1. CoSb$_2$W in P6$_3$/mmc: PBEsol shear modulus (Hill average) 78.70 GPa, Young's modulus (Hill average) 202.8 GPa, elastic constant C11 218.8 GPa, elastic constant C12 108.6 GPa, elastic constant C13 132.6 GPa, elastic constant C33 268.2 GPa
2. CPt$_3$Sr in P4mm: PET-OMAD-S (machine-learned potential) shear modulus (Hill average) 60.42 GPa, Young's modulus (Hill average) 161.7 GPa, elastic constant C11 233.7 GPa, elastic constant C12 147.4 GPa, elastic constant C13 117.9 GPa, elastic constant C33 262.4 GPa
3. Al$_2$CdTe$_4$ in P$\bar{4}$2m, in the unit cell of ZnAl$_2$Te$_4$: r2SCAN shear modulus (Hill average) 19.13 GPa, Young's modulus (Hill average) 50.28 GPa, elastic constant C11 64.36 GPa, elastic constant C12 44.04 GPa, elastic constant C13 34.09 GPa
4. Cd$_4$SSe$_3$Te$_2$Zn$_2$ in Cm: Stillinger-Weber (force field) shear modulus (Hill average) 27.53 GPa, Young's modulus (Hill average) 71.26 GPa, highest zone-centre vibration of the computed cell 386.7 cm⁻¹, energy of mixing from Cd2ZnS2Te and Cd2ZnSe2Te in the P3m1 structure 2.622 meV/atom, Poisson's ratio (Hill average) 0.294, longitudinal speed of sound in a polycrystal 4.098 km/s
5. ZrNi2Ge2 in I4/mmm: SevenNet-l3i5 (machine-learned potential) shear modulus (Hill average) 33.34 GPa, Young's modulus (Hill average) 93.21 GPa, elastic constant C11 176.2 GPa, elastic constant C12 132.1 GPa, elastic constant C13 136.6 GPa, elastic constant C33 219.5 GPa
6. F$_7$PPb in P$\bar{1}$: rVV10 shear modulus (Hill average) 15.98 GPa, Young's modulus (Hill average) 41.94 GPa, Poisson's ratio (Hill average) 0.312
7. Ag$_4$Au$_2$NiPt in Pc, periodic 2/2 multilayer: EAM (force field) shear modulus (Hill average) 38.42 GPa, Young's modulus (Hill average) 104.8 GPa, Poisson's ratio (Hill average) 0.364, longitudinal speed of sound in a polycrystal 3.570 km/s, transverse speed of sound in a polycrystal 1.652 km/s, elastic Debye temperature 220.2 K
8. ordered SrTe$_{0.25}$S$_{0.75}$ in Pm$\bar{3}$m: PET-OMat-S+D3(BJ) (machine-learned potential) shear modulus (Hill average) 30.19 GPa, Young's modulus (Hill average) 74.35 GPa, highest zone-centre vibration of the computed cell 196.6 cm⁻¹, energy of mixing from SrS and SrTe in the Fm-3m structure 85.34 meV/atom, Poisson's ratio (Hill average) 0.231, longitudinal speed of sound in a polycrystal 4.623 km/s
9. BrCsIK in R3m: PET-OMat-S (machine-learned potential) shear modulus (Hill average) 5.26 GPa, Young's modulus (Hill average) 13.47 GPa, elastic constant C11 16.25 GPa, elastic constant C12 6.26 GPa, elastic constant C13 7.92 GPa, elastic constant C33 15.69 GPa
10. MgPb$_2$S$_2$Se in Immm: PET-OMat-S (machine-learned potential) shear modulus (Hill average) 25.26 GPa, Young's modulus (Hill average) 65.45 GPa, Poisson's ratio (Hill average) 0.295, longitudinal speed of sound in a polycrystal 3.668 km/s, transverse speed of sound in a polycrystal 1.977 km/s, elastic Debye temperature 225.0 K
11. ordered AlAs$_{0.5}$Sb$_{0.5}$ in P3m1: PBEsol shear modulus (Hill average) 31.91 GPa, Young's modulus (Hill average) 81.45 GPa, elastic constant C11 107.0 GPa, elastic constant C12 41.24 GPa, elastic constant C13 30.99 GPa
12. SSe$_2$Te$_2$Zn$_5$ in Cm: PET-OMat-S (machine-learned potential) shear modulus (Hill average) 25.41 GPa, Young's modulus (Hill average) 65.39 GPa, Poisson's ratio (Hill average) 0.287, longitudinal speed of sound in a polycrystal 4.080 km/s, transverse speed of sound in a polycrystal 2.232 km/s, elastic Debye temperature 252.9 K
13. Ag$_2$Cu$_3$ in R$\bar{3}$m: MACE-MPA-0 (machine-learned potential) shear modulus (Hill average) 35.66 GPa, Young's modulus (Hill average) 94.13 GPa, elastic constant C11 147.3 GPa, elastic constant C12 68.05 GPa, elastic constant C13 53.26 GPa, elastic constant C33 141.6 GPa
14. Al$_2$Co$_4$CrRu in R$\bar{3}$m: SevenNet-0 (machine-learned potential) shear modulus (Hill average) 48.59 GPa, Young's modulus (Hill average) 135.6 GPa, elastic constant C11 310.2 GPa, elastic constant C12 189.6 GPa, elastic constant C13 155.1 GPa, elastic constant C33 330.8 GPa
15. Al$_3$Pt$_3$Ti$_2$ in R$\bar{3}$m: PET-OMat-S (machine-learned potential) shear modulus (Hill average) 74.38 GPa, Young's modulus (Hill average) 191.8 GPa, elastic constant C11 276.2 GPa, elastic constant C12 96.61 GPa, elastic constant C13 95.54 GPa, elastic constant C33 242.1 GPa
16. ScSi$_4$Zr in F$\bar{4}$3m: MACE-MPA-0 (machine-learned potential) shear modulus (Hill average) 22.16 GPa, Young's modulus (Hill average) 62.23 GPa, elastic constant C11 136.7 GPa, elastic constant C12 94.03 GPa, elastic constant C44 22.74 GPa, Poisson's ratio (Hill average) 0.404
17. AlC$_2$W$_2$Zr in P6$_3$/mmc: PET-OMat-S (machine-learned potential) shear modulus (Hill average) 114.5 GPa, Young's modulus (Hill average) 292.1 GPa, elastic constant C11 351.7 GPa, elastic constant C12 139.6 GPa, elastic constant C13 163.7 GPa, elastic constant C33 312.6 GPa
18. NSnSr in P4/nmm: PET-OMAD-S (machine-learned potential) shear modulus (Hill average) 42.32 GPa, Young's modulus (Hill average) 104.4 GPa, elastic constant C11 100.8 GPa, elastic constant C12 40.08 GPa, elastic constant C13 33.37 GPa, elastic constant C33 187.6 GPa
19. CaRu$_2$Si$_2$Y in P4mm: PET-OMat-S (machine-learned potential) shear modulus (Hill average) 48.72 GPa, Young's modulus (Hill average) 121.8 GPa, elastic constant C11 190.9 GPa, elastic constant C12 61.92 GPa, elastic constant C13 47.23 GPa, elastic constant C33 89.94 GPa
20. MgAgAs-type PdSbYb: SevenNet-l3i5 (machine-learned potential) shear modulus (Hill average) 22.34 GPa, Young's modulus (Hill average) 59.99 GPa, elastic constant C11 94.29 GPa, elastic constant C12 48.24 GPa, elastic constant C44 21.89 GPa, Poisson's ratio (Hill average) 0.343
21. La2Zn5In3 in P-4m2: PET-OMat-S (machine-learned potential) shear modulus (Hill average) 22.62 GPa, Young's modulus (Hill average) 60.18 GPa, elastic constant C11 98.01 GPa, elastic constant C12 28.18 GPa, elastic constant C13 48.98 GPa, elastic constant C33 83.16 GPa
22. Bi$_2$HfMgNi$_2$ in I$\bar{4}$2d: PET-OMat-S+D3(BJ) (machine-learned potential) shear modulus (Hill average) 56.89 GPa, Young's modulus (Hill average) 142.7 GPa, elastic constant C11 182.7 GPa, elastic constant C12 57.08 GPa, elastic constant C13 53.40 GPa, elastic constant C33 177.2 GPa
23. GaP in Pa$\bar{3}$: PBEsol shear modulus (Hill average) 57.82 GPa, Young's modulus (Hill average) 140.3 GPa, elastic constant C11 156.2 GPa, elastic constant C12 44.16 GPa, elastic constant C44 59.07 GPa [measured: GaP (F-43m): Young's modulus = 140 GPa; GaP (zincblende, F-43m): shear modulus = 58 GPa (isotropic polycrystal average)]
24. ordered Mg$_{0.5}$Zn$_{0.5}$Se in P3m1: PET-MAD-S 1.6 (machine-learned potential) shear modulus (Hill average) 21.55 GPa, Young's modulus (Hill average) 56.88 GPa, elastic constant C11 83.06 GPa, elastic constant C12 38.87 GPa, elastic constant C13 33.31 GPa, elastic constant C33 97.23 GPa